Crystal & Symmetry & Functional & g(E$_F$) [per eV per atom] \\
\hline
Sc5Ni2RhIn2 & P4/mbm & DFT-r2SCAN & 0.63 \\
orthorhombic palladium copper sulfide Pd$_8$Cu$_2$S & Immm, #71 & DFT-r2SCAN & 0.63 \\